Computed values

We ran r2SCAN meta-GGA on intermetallic Mg<sub>6</sub>ZrBi [Amm2, #38] and found that its reflectivity at 450 nm is 63 %, its reflectivity at 550 nm is 61 %, its reflectivity at 633 nm is 64 % and its reflectivity at 650 nm is 64 %.

When the sodium palladium germanide NaPd<sub>3</sub>Ge<sub>2</sub> [Imma, #74] is calculated with r2SCAN meta-GGA, the reflectivity at 450 nm is 48 %, the reflectivity at 550 nm is 46 %, the reflectivity at 633 nm is 50 % and the reflectivity at 650 nm is 51 %.

We ran r2SCAN meta-GGA on SrIr2Zn3 [P6/mmm] and found that its reflectivity at 450 nm is 45 %, its reflectivity at 550 nm is 55 %, its reflectivity at 633 nm is 64 % and its reflectivity at 650 nm is 66 %.

We ran r2SCAN meta-GGA on the calcium iridium silver germanide Ca<sub>2</sub>Ir<sub>3</sub>AgGe<sub>4</sub> [P-4m2, #115] and found that its reflectivity at 450 nm is 48 %, its reflectivity at 550 nm is 56 %, its reflectivity at 633 nm is 68 % and its reflectivity at 650 nm is 70 %.